DFT results

## orthorhombic TaNbO₅ (tantalum niobium oxide) [Pmn2₁]
CHGNet 0.3.0 (machine-learned potential) results
volume of the conventional unit cell: 201.2 Å³
number of atoms in the cell: 14

## LiTb3Al2 [P-3m1]
DFT-r2SCAN results
volume of the conventional unit cell (12 atoms): 289.0 Å³

## rhombohedral Ga₄C₃ (gallium carbide) [R3̄m]
HISS results
volume of the conventional unit cell (hexagonal axes): 253.4 Å³
number of formula units Z: 3
volume per atom: 12.07 Å³

## orthorhombic intermetallic Ru₆In₅Sn [Cmmm]
PET-OMat-S (machine-learned potential) results
volume of the conventional unit cell: 405.3 Å³
number of atoms in the cell: 24
volume per atom: 16.89 Å³